First-principles data

Within r²SCAN+U, Fe2Cr3O12 in Pbcn is found to have a bulk modulus of 58 GPa.
Within hybrid DFT (HSE06), NaSbP2Se6 in P2_1 is found to have a calculated least direct gap of 2.44 eV.
Cs3Ce3ThSe8 in R-3m was studied in r²SCAN+rVV10, where its sizes of spin moments (with spin-orbit coupling, Ce) equals 1.00 μB and its net spin moment (with spin-orbit coupling) equals 0.99 μB per formula unit.
CdMnPuO6 in P-31c was studied in r²SCAN+U, where its energy of formation equals -2.02 eV per atom.